Simulation summary

r²SCAN gives ScMnPt₂ intermetallic [I4/mmm, No. 139] (same cell size and shape as TiMnPt₂) (remark: without LO-TO splitting) a highest phonon wavenumber at q = 0 (without LO–TO splitting) of 304 cm⁻¹. r²SCAN predicts that BaMg2Sn2 [P4/nmm] has a real part of the dielectric function at 633 nm of 12 and an optical dielectric constant (imaginary part, 633 nm) of 15.